DFT results

DFT (PBEsol) run on CsLiO (Cmcm) finished: unit cell volume (12 atoms) = 303.5 Å³
DFT-LDA run on TaVN2 (P4/mmm) finished: unit cell volume = 37.54 Å³, number of atoms in the cell = 4